Computed values

intermetallic CoAu<sub>2</sub>SnIn in P3m1 | DFT-PBEsol (remark: another spin order may be lower) | net magnetic moment: 0.88 μB/formula unit
Cu<sub>3</sub>Co<sub>3</sub>Se<sub>8</sub> (copper cobalt selenide) in R-3m | DFT-r2SCAN | net magnetic moment: 0.00 μB/formula unit
Ba3ZnNb2O9 in P-3m1 | DFT-r2SCAN | net magnetic moment: 0.00 μB/formula unit
intermetallic ZnNi<sub>5</sub> in Cmmm | DFT (LDA) | net magnetic moment: 1.80 μB/formula unit
BaRh6SiAs3 in P-6m2 | DFT-r2SCAN | net magnetic moment: 0.00 μB/formula unit
Hf4Ni3Sb2As6 in P-4m2 | DFT-PBE | net magnetic moment: 0.00 μB/formula unit
K<sub>2</sub>PdBr<sub>3</sub>F<sub>3</sub> in P3m1 | r2SCAN+rVV10 | net magnetic moment: 0.00 μB/formula unit
Cs<sub>2</sub>HF in Fm-3m | DFT-r2SCAN | net magnetic moment: 0.00 μB/formula unit
Ga<sub>2</sub>MoO<sub>5</sub> (gallium molybdenum oxide) in P-1 | DFT-r2SCAN | net magnetic moment: 0.00 μB/formula unit
BaZnAsF in P4/nmm | DFT-HSE06 | net magnetic moment: 0.00 μB/formula unit
SnBrCl in Pnma | r2SCAN+rVV10 | net magnetic moment: 0.00 μB/formula unit
intermetallic Sc<sub>2</sub>MoMn<sub>6</sub> in I4<sub>1</sub>/amd | DFT-r2SCAN | net magnetic moment: 0.00 μB/formula unit
Ti<sub>3</sub>MnNi<sub>12</sub>H<sub>4</sub> (titanium manganese nickel hydride) in P4/mmm | DFT-r2SCAN (remark: the magnetic order is undecided) | net magnetic moment: 5.24 μB/formula unit
Ba2Ag3InSn4 in C2 | DFT-r2SCAN | net magnetic moment: 0.00 μB/formula unit
MnCrO4 in P21/c | DFT-r2SCAN (remark: the magnetic order is undecided) | net magnetic moment: 0.00 μB/formula unit
Al<sub>3</sub>NTe<sub>3</sub> in P-1 | r2SCAN+rVV10 | net magnetic moment: 0.00 μB/formula unit
intermetallic V<sub>2</sub>Co<sub>3</sub>Ga<sub>2</sub> in R-3m | DFT-r2SCAN | net magnetic moment: 1.70 μB/formula unit
Cs2Cu2TiS4 in P42/mcm | DFT-PBE | net magnetic moment: 0.00 μB/formula unit
Cu2FeCl6 in Ima2 | r2SCAN+U+rVV10 | net magnetic moment: 0.00 μB/formula unit
Sr2Mn2OS2F2 in I4/mmm | DFT-PBEsol | net magnetic moment: 0.00 μB/formula unit
NaSrP3O9·3H2O in P-1 | r2SCAN0 | net magnetic moment: 0.00 μB/formula unit
intermetallic HfZrCrMn<sub>3</sub> in R3m | TM (remark: doubtful; another spin order may be lower) | net magnetic moment: 2.51 μB/formula unit
Li<sub>6</sub>Ba<sub>10</sub>W<sub>5</sub>O<sub>28</sub> (lithium barium tungsten oxide) in I-4 | DFT-HSE06 | net magnetic moment: 0.00 μB/formula unit
Cs<sub>2</sub>TcBr<sub>5</sub>Cl in I4mm | r2SCAN+rVV10 | net magnetic moment: 0.00 μB/formula unit